Formula; Space group; Method; Remark; Direction-averaged CLTE at 300 K [10⁻⁶/K]; Mode-averaged Grüneisen parameter at T = 300 K
rocksalt ScAs; -; DFT-PBEsol; doubtful: the k-mesh, or the interpolation on it, may be too coarse; 10.40; 1.489
ordered In0.5Ga0.5P0.75As0.25; Cmm2; DFT-r2SCAN; doubtful: differences from other cells or methods may come from unequal k-meshes, smearings or other settings; 5.000; 0.694